First-principles data

RbKCd2P2 (P-3m1)
functional: PET-OMAD-S (machine-learned potential)
enthalpy of formation: -0.3 eV per atom

CuHg$_2$GaSe$_4$ (I-4, tetragonal)
functional: vdW-DF-cx
enthalpy of formation: -0.3 eV per atom

Ca$_2$Y (Cmcm, orthorhombic)
functional: DFT-r2SCAN
enthalpy of formation: 0.1 eV per atom

Tl$_2$BiSbO$_8$ (Immm, orthorhombic)
functional: revTPSS
remark: doubtful: it includes the strain energy of another functional's geometry
enthalpy of formation: -0.9 eV per atom

Ti$_2$NbSb (P4/mmm, tetragonal)
functional: DFT-r2SCAN
enthalpy of formation: -0.4 eV per atom

ZnAlB (P3m1, trigonal)
functional: DFT-r2SCAN
enthalpy of formation: 0.0 eV per atom

Ta3Mn5Co3Zn (P3m1)
functional: DFT-r2SCAN
remark: doubtful: it includes the strain energy of another functional's geometry
enthalpy of formation: 0.0 eV per atom

Sr$_2$CN$_2$H$_2$ (P-3m1, trigonal)
functional: DFT-PBEsol
enthalpy of formation: -0.7 eV per atom